Simulation summary

DFT-r2SCAN gives BaScSiF (P4/nmm) a shear modulus (Hill average) of 23.72 GPa, a Young's modulus (Hill average) of 60.29 GPa, an elastic constant C11 of 93.23 GPa, an elastic constant C12 of 22.44 GPa and an elastic constant C13 of 32.14 GPa.
DFT-PBEsol gives the cesium rubidium potassium hydride Cs2RbKH4 (Cmmm) a shear modulus (Hill average) of 8.21 GPa, a Young's modulus (Hill average) of 19.89 GPa, a highest zone-centre vibration of the computed cell of 776.5 cm⁻¹, an energy of mixing from Rb3KH4 and Cs3KH4 in the Cmmm structure of 12.18 meV/atom, a Poisson's ratio (Hill average) of 0.211 and a longitudinal speed of sound in a polycrystal of 2.760 km/s.
PET-MAD-S 1.6 (machine-learned potential) gives Mg2GeSe4 (Fd-3m) a shear modulus (Hill average) of 30.68 GPa, a Young's modulus (Hill average) of 78.58 GPa, an elastic constant C11 of 87.73 GPa, an elastic constant C12 of 45.75 GPa, an elastic constant C44 of 39.56 GPa and a highest zone-centre vibration of the computed cell of 319.3 cm⁻¹.
DFT-PBEsol predicts that the cesium potassium lanthanum selenide Cs2KLa3Se6 (C2/m) has a shear modulus (Hill average) of 18.66 GPa, a Young's modulus (Hill average) of 47.41 GPa, a highest zone-centre vibration of the computed cell of 162.6 cm⁻¹, a Poisson's ratio (Hill average) of 0.270, a longitudinal speed of sound in a polycrystal of 3.490 km/s and a transverse speed of sound in a polycrystal of 1.958 km/s.
PET-OMat-S (machine-learned potential) predicts that intermetallic Fe2NiSn3 (Cmmm) has a shear modulus (Hill average) of 46.67 GPa, a Young's modulus (Hill average) of 120.8 GPa, a Poisson's ratio (Hill average) of 0.294, a longitudinal speed of sound in a polycrystal of 4.413 km/s, a transverse speed of sound in a polycrystal of 2.384 km/s and an elastic Debye temperature of 303.7 K.